DFT results

When Y3GaS [P2_1/m, monoclinic] is calculated with r2SCAN+rVV10, the N_4d(EF) of Y in states/(eV·Y atom) is 0.63, the N_4s(EF) of Ga in states/(eV·Ga atom) is 0.008, the N_4p(EF) of Ga in states/(eV·Ga atom) is 0.28 and the N_3p(EF) of S in states/(eV·S atom) is 0.036.